- La2Cu2AsO2Te (space group P4mm): DFT-r2SCAN energy above hull 59 meV/atom, cohesive energy 5.32 eV/atom, states at Fermi level 0.22 per eV per atom, unenhanced Sommerfeld coefficient 4.16 mJ/(mol K²), density 6.83 g/cm³, formation energy with spin-orbit coupling -2.006 eV/atom
- FeRh2Pt (space group P4/mmm): DFT-r2SCAN energy above hull 0.0 meV/atom, cohesive energy 5.52 eV/atom, states at Fermi level 0.59 per eV per atom, unenhanced Sommerfeld coefficient 5.52 mJ/(mol K²), density 13.68 g/cm³, formation energy with spin-orbit coupling -0.208 eV/atom